* SbSe2 (C2/m): HSE unit cell volume (24 atoms) 713.8 Å³
* YSi$_2$TaSe$_8$ (I$\bar{4}$m2, tetragonal): GGA-PBEsol unit cell volume 591.0 Å³, number of atoms in the cell 24, volume per atom 24.62 Å³
* CaSrNI (R$\bar{3}$m, rhombohedral): revTPSS unit cell volume (hexagonal axes) 597.6 Å³, number of formula units Z 6
* TiCo3 (I4/mmm): PET-OMat-S (machine-learned potential) unit cell volume 93.13 Å³, number of formula units Z 2, volume per atom 11.64 Å³